First-principles data

crystal & space group & case & method & remark & result & measured \\
\hline
rhombohedral InSbF6 & R-3 & - & r2SCAN+rVV10 & - & density 4.76 g/cm³; energy above competing phases 250 meV/atom; cohesive energy 3.77 eV/atom & - \\
tetragonal Zr2Pd2Sn & P4_2/mnm & - & DFT-r2SCAN & - & bulk modulus 143 GPa & - \\
tetragonal CaGaN & P4/nmm & - & r2SCAN+rVV10 & - & magnetic moment 0.0 μB/atom & - \\
tetragonal Ba2RhH5 & P4/nmm & - & DFT-r2SCAN & - & formation energy -0.6 eV/atom & - \\
rock-salt LaS & - & - & DFT-PBEsol & - & elastic constant C44 23.35 GPa; Drude plasma energy (mean over directions) 5.867 eV; resistivity times mean free path, ρλ (mean over directions) 10.96 10⁻¹⁶ Ω m²; Poisson's ratio (Hill average) 0.292; longitudinal speed of sound in a polycrystal 5.051 km/s; transverse speed of sound in a polycrystal 2.736 km/s & - \\
WC-type MoP & - & -1.5% uniaxial deformation along [1-100] & DFT-PBEsol & - & density of states within about 0.2 eV of the Fermi level 0.375 states/eV per atom; mean Fermi velocity 6.414 10⁵ m/s; Drude plasma energy (mean over directions) 5.612 eV; resistivity times mean free path, ρλ (mean over directions) 10.99 10⁻¹⁶ Ω m²; energy relative to the unstrained cell 2.983 meV/atom; uniaxial stress, positive in tension -4.480 GPa & - \\
hexagonal Ca4Ga3Si5 & P-6m2 & - & DFT-r2SCAN & - & density 3.35 g/cm³; energy above competing phases 26 meV/atom; cohesive energy 3.83 eV/atom; states at Fermi level 0.28 per eV per atom & - \\
monoclinic LiBH4 & P2_1 & - & DD-RSH-CAM & - & computed band gap 10.2 eV & - \\
Li5BCH2 & P-6m2 & - & DFT-r2SCAN & - & resistivity at 300 K of a square wire 8 nm wide in r2SCAN 24.3 μΩ cm & - \\
triclinic NaTaSi2O7·3H2O & P1 & - & DFT-HSE06 & - & computed band gap 6.0 eV & - \\
cubic Sc4BiSb3 & Pm-3m & - & DFT-PBEsol & - & density 6.276 g/cm³; mean distance to the nearest neighbour 2.922 Å; lattice constant a 5.843 Å; mean distance from Sb to its 6 nearest neighbours 2.922 Å; mean distance from Bi to its 6 nearest neighbours 2.922 Å & - \\
LuFe2Co3 & P6/mmm & - & DFT-PBE & - & magnetic moment 1.5 μB/atom & - \\
trigonal Tl4MnS3 & P3m1 & - & DFT-r2SCAN & - & density 6.82 g/cm³; energy above competing phases 29 meV/atom; cohesive energy 3.13 eV/atom & - \\
tetragonal BaAg2Bi2 & P4/nmm & - & r2SCAN+rVV10 & - & density 8.86 g/cm³; energy above competing phases 20 meV/atom; cohesive energy 3.19 eV/atom; states at Fermi level 0.295 per eV per atom & - \\
monoclinic SiICl & P2_1/m & - & DFT-HSE06 & - & computed band gap 2.0 eV & - \\
orthorhombic V2SnSb3 & Cmcm & - & DFT-r2SCAN & - & density 7.73 g/cm³; cohesive energy 3.49 eV/atom; states at Fermi level 0.42 per eV per atom & - \\
ScAlN2 & P3m1 & - & DFT-PBE & - & electron effective mass 1.08 m_e & - \\
IrCu & P4/mmm & - & DFT-PBE & - & formation energy 0.3 eV/atom & - \\
Nb3TeCl7 & P-3m1 & - & r2SCAN+rVV10 & - & volume 24 Å³/atom & - \\
hexagonal La2O3 & P-3m1 & - & DFT-HSE06 & - & computed least direct gap 5.42 eV & La2O3 (C-form, Ia-3): optical gap = 5.6 eV (film, onset of strong absorption, UV absorption edge) \\
orthorhombic KNbWO6 & Ima2 & - & DFT-r2SCAN & - & magnetic moment 0.0 μB/atom & - \\
cubic RbSrAs & F-43m & - & DFT-HSE06 & - & formation energy -0.7 eV/atom & - \\
beta1-Cu3Al & - & - & LDA (VWN) & - & density of states within about 0.2 eV of the Fermi level 0.263 states/eV per atom; mean Fermi velocity 11.94 10⁵ m/s & - \\
rhombohedral CoReO4I & R3m & - & DFT-r2SCAN & the magnetic order is undecided & largest atomic moment 2.40 μB; magnetisation 0.00 T; lead of parallel spins over the best other order 0.0 meV per magnetic atom & - \\
monoclinic VMoF5 & C2/c & - & r2SCAN+U & - & density 3.31 g/cm³; energy above competing phases 141 meV/atom & - \\
quadruple perovskite LaCu3Mn4O12 & - & - & DFT-PBE & - & magnetic moment 0.5 μB/atom & - \\
trigonal Cs2ThF6 & P-3 & - & DFT-HSE06 & - & computed least direct gap 8.74 eV & - \\
tetragonal Cs4UO5 & I4/m & - & DFT-PBEsol & - & formation energy -2.3 eV/atom & - \\
cubic LiIr2Ga & Fm-3m & - & DFT-r2SCAN & - & density 14.85 g/cm³; cohesive energy 5.01 eV/atom; states at Fermi level 0.76 per eV per atom & - \\
tetragonal TiCuAl4 & P4/nmm & - & DFT-r2SCAN & - & energy above competing phases 2 meV/atom; states at Fermi level 0.21 per eV per atom & - \\
rhombohedral Na2ZrCl6 & R-3 & - & r2SCAN+rVV10 & - & formation energy -2.2 eV/atom & Na2ZrCl6 (P-3m1): formation enthalpy = -1835 kJ/mol (298 K) \\
orthorhombic PbLa2SeS3 & Pnma & - & DFT-PBEsol & - & formation energy -1.7 eV/atom & - \\